In the laboratory, ErCu2Ge2 (CeAl2Ga2 type, I4/mmm, Z = 2) shows a conventional cell volume of 165.3 Å³.